Simulation summary

1. InSe/GaSe heterobilayer: r2SCAN+rVV10 binding energy E_b 11.7 meV Å⁻², separation between the two sheets 3.53 Å, interface dipole energy 0.0415 eV
2. GeBi2Te4 on phosphorene: r2SCAN+rVV10 binding energy E_b 17.2 meV Å⁻², separation between the two sheets 3.51 Å, interface dipole energy -0.0663 eV
3. WSeTe/PdSe₂ heterobilayer: r2SCAN+rVV10 binding energy E_b 16.41 meV Å⁻², separation between the two sheets 3.515 Å, interface dipole energy -0.176 eV
4. GaS on GeH: r2SCAN+rVV10 binding energy E_b 8.31 meV Å⁻², separation between the two sheets 2.745 Å, interface dipole energy -0.027 eV
5. SiH on Cu2WS4: r2SCAN+rVV10 binding energy E_b 7.81 meV Å⁻², separation between the two sheets 2.601 Å, interface dipole energy -0.003 eV
6. GaTe on HfS3: r2SCAN+rVV10 binding energy E_b 14.39 meV Å⁻², separation between the two sheets 3.658 Å, interface dipole energy -0.035 eV
7. PtSe₂/WTe₂ heterobilayer: r2SCAN+rVV10 binding energy E_b 16.16 meV Å⁻², separation between the two sheets 3.661 Å, interface dipole energy 0.188 eV
8. GaTe/PtSe₂ heterobilayer: r2SCAN+rVV10 binding energy E_b 12.9 meV Å⁻², separation between the two sheets 3.67 Å, interface dipole energy -0.125 eV
9. MgCl₂/GaS heterobilayer: r2SCAN+rVV10 binding energy E_b 10.4 meV Å⁻², separation between the two sheets 3.45 Å, interface dipole energy -0.0632 eV